Simulation summary

Within r2SCAN, RbOsF₆ (space group R-3m) is found to have a highest spin moment of any atom of 1.674 μB.
ZrTiCo₄ (space group F-43m) was studied in r2SCAN, where its imaginary dielectric function ε2 (interband only) at 3 eV equals 21 and its imaginary dielectric function ε2 (interband only) at 5 eV equals 7.8.
Within r2SCAN, HfTiRh₆ (space group P4/mmm) is found to have a Fermi-level DOS including spin-orbit effects of 0.86 per eV per atom and an atomization energy per atom with SOC of 5.99 eV/atom.
the ε-Cu₃Sn(110) surface (space group Cmcm) (outermost layer a half layer of Cu, subsurface Cu (out of CuSn), CuSn, 2 Cu, Sn (out of CuSn), a half layer of Cu and CuSn) was studied in r2SCAN, where its E_vac − EF equals 4.5 eV.
Within r2SCAN, chromium diphosphide (CrP₂) (space group C2/m) is found to have a Drude plasma energy of 2.2 eV, a Fermi-surface rms of the electron group velocity of 0.34 ×10⁶ m/s, an Allen–Dynes logarithmically averaged phonon energy of 33 meV, a coupling-weighted RMS phonon energy of 37 meV, a λ⟨ω²⟩ of 290 meV² and an energy below which phonons contribute 50% of the EPC constant λ of 33 meV.
CaPtGe2 (space group Immm) was studied in r2SCAN + spin-orbit coupling (remark: The undoped crystal's own electrons and holes change the coefficient by 10 μV/K or more up to 10²¹ per cm³ at 300 K, up to 10²¹ at 600 K and up to 10²¹ at 900 K, and the second set's often at heavier doping and lower temperature too. Those values, of which some even have their sign reversed, hang on the overlap, and on giving electrons and holes the same relaxation time. HSE06 gives these bands no gap), where its undoped thermopower at room temperature with ∇T along a equals -2 μV/K, its undoped thermopower at 600 K with ∇T along a equals -3 μV/K, its undoped thermopower at 900 K with ∇T along a equals -5 μV/K, its intrinsic Seebeck coefficient along the b axis at room temperature equals -10 μV/K, its intrinsic Seebeck coefficient along the b axis at 600 K equals -16 μV/K and its intrinsic Seebeck coefficient along the b axis at 900 K equals -16 μV/K.
K₃Bi₃USe₈ (space group R-3m) was studied in r2SCAN+rVV10 shifted to the HSE06 gap, where its direct optical absorption onset E_onset at 10 μm⁻¹ equals 3.65 eV, its 589 nm absorption coefficient due to k-conserving transitions equals 0.00 per μm and its photovoltaic efficiency limit of a 0.5 μm film from direct optical transitions equals 5.9 %.
Within r2SCAN, a self-trapped hole (STH) in Mg₃ZnO₄ (space group Pmmm) is found to have a polaron self-trapping energy of 0.35 eV, a level position above the VBM of 1.10 eV and a structural distortion energy ΔE_dist of 0.75 eV.